Simulation summary

| Formula | Space group | System | Theory | Mean lattice thermal conductivity in r2SCAN at 300 K [W/(m K)] | Lattice thermal conductivity in its worst direction at 300 K by the Boltzmann equation in r2SCAN [W/(m K)] | Ratio of the best direction's lattice thermal conductivity to the worst's at 300 K by the Boltzmann equation in r2SCAN | Mean width of the phonons, as a share of their frequency, at 300 K by the Boltzmann equation in r2SCAN [%] | Share of the lattice thermal conductivity that is tunnelling between modes at 300 K by the Boltzmann equation in r2SCAN [%] | experiment |
|---|---|---|---|---|---|---|---|---|---|
| 2H-SiC | P63mc | temperature: 300 | Boltzmann equation in r2SCAN | 477.3 | 428.86 | 1.17 | 0.13 | 0.01 | SiC (hexagonal (4H/6H)): thermal conductivity = 500 W/(m K) |